{"formula": "Ti2Mg3O7", "sg": "Cmc2_1, #36", "xc": "r2SCAN", "highest polar longitudinal frequency [cm-1]": 797}
{"formula": "ZrHfGe2O8", "sg": "I-4m2, #119", "xc": "r2SCAN", "highest polar longitudinal frequency [cm-1]": 901}
{"formula": "α-BaTiP2O8", "xc": "r2SCAN", "highest polar longitudinal frequency [cm-1]": 1182}
{"formula": "Al2CTe", "sg": "I-42d, #122", "xc": "r2SCAN", "highest polar longitudinal frequency [cm-1]": 775}
{"formula": "β-RuP4", "sg": "P-1", "xc": "r2SCAN", "highest polar longitudinal frequency [cm-1]": 519}
{"formula": "BaSi4O9", "sg": "P321, #150", "xc": "r2SCAN", "highest polar longitudinal frequency [cm-1]": 1105}
{"formula": "W2CuYO8", "sg": "P2/c, #13", "xc": "r2SCAN", "highest polar longitudinal frequency [cm-1]": 889}
{"formula": "KOsF6", "sg": "R-3", "xc": "r2SCAN and HSE06", "highest polar longitudinal frequency [cm-1]": 681}
{"formula": "As2TeSe2", "sg": "C2/m, #12", "xc": "r2SCAN and r2SCAN+rVV10", "highest polar longitudinal frequency [cm-1]": 246}
{"formula": "Ga2CuAsSe2", "sg": "Cmc2_1, #36", "xc": "r2SCAN", "highest polar longitudinal frequency [cm-1]": 291}
{"formula": "YbMoO4Cl", "sg": "P-1", "xc": "r2SCAN and HSE06", "highest polar longitudinal frequency [cm-1]": 1004}
{"formula": "SrCoTeO5", "sg": "C2/c", "xc": "r2SCAN+U and HSE06", "highest polar longitudinal frequency [cm-1]": 780}
{"formula": "In4SiS4", "sg": "Cc, #9", "xc": "r2SCAN and r2SCAN+rVV10", "highest polar longitudinal frequency [cm-1]": 523}
{"formula": "CrAl3Mg2S8", "sg": "R-3m, #166", "xc": "r2SCAN and HSE06", "highest polar longitudinal frequency [cm-1]": 473}
{"formula": "Ca2In2O5", "sg": "Ima2", "xc": "r2SCAN", "highest polar longitudinal frequency [cm-1]": 670}
{"formula": "ZnSbF5", "sg": "P21/c", "xc": "r2SCAN", "highest polar longitudinal frequency [cm-1]": 571}